With Boltzmann equation in r2SCAN+rVV10, we obtain for Ga2InAs3 (space group I-4m2, #119) (temperature: 300) a mean phonon thermal conductivity κph at 300 K calculated using r2SCAN with van der Waals corrections of 20.0 W/m·K, a smallest principal value of the lattice thermal conductivity tensor at 300 K from the Boltzmann transport equation with r²SCAN of 14.99 W/m·K, a highest-to-lowest directional ratio of lattice thermal conductivity κl at 300 K obtained by solving the BTE with r2SCAN force constants of 1.50, a r2SCAN BTE mode-averaged phonon linewidth normalized by frequency at 300 K of 0.69 % and an off-diagonal share of the lattice thermal conductivity at 300 K from r2SCAN Boltzmann transport of 0.42 %.
With Boltzmann equation in r2SCAN+rVV10, we obtain for MgKBO3 (space group P2_13, #198) (temperature: 300) a mean phonon thermal conductivity κph at 300 K calculated using r2SCAN with van der Waals corrections of 2.65 W/m·K, a smallest principal value of the lattice thermal conductivity tensor at 300 K from the Boltzmann transport equation with r²SCAN of 2.65 W/m·K, a highest-to-lowest directional ratio of lattice thermal conductivity κl at 300 K obtained by solving the BTE with r2SCAN force constants of 1.00, a r2SCAN BTE mode-averaged phonon linewidth normalized by frequency at 300 K of 2.80 % and an off-diagonal share of the lattice thermal conductivity at 300 K from r2SCAN Boltzmann transport of 14.00 %.